DFT results

Formula; Symmetry; Method; Remark; Highest zone-centre vibration of the computed cell [cm⁻¹]
RbFe2As2; I4/mmm; PET-OMat-S (machine-learned potential); doubtful: it relaxed to a cell whose proportions differ from the given one's by over 8%; 297.7